First-principles data

Within DFT (PBEsol), Mn2Zn3Al3 in Pmmm (remark: another spin order may be lower) is found to have a magnetic moment of 4.70 μB/formula unit.
SrMgHF3 in Cmc21 was studied in r2SCAN meta-GGA, where its total spin moment equals 0.00 μB/formula unit.
Within PBE+U, RbVCl3 in P6_3/mmc is found to have a total magnetic moment of 0.00 μB/formula unit.
Mg24Al15AsN32 in P1 was studied in r2SCANh, where its net magnetic moment equals 0.00 μB per formula unit.
tetradymite-type Bi2Te2Se was studied in rev-vdW-DF2, where its net magnetic moment per f.u. equals 0.00 Bohr magnetons.
Within r2SCAN meta-GGA, Hg3Ti6N4 in P6_3/mmc is found to have a net magnetisation of 0.00 μB per formula unit.
Mn2AlGaN in P4/mmm was studied in r2SCAN-L (remark: another spin order may be lower), where its total magnetic moment equals 5.10 μB/formula unit.
Cs2CrS2 in Ibam was studied in DFT (PBE), where its total magnetic moment equals 0.00 μB per formula unit.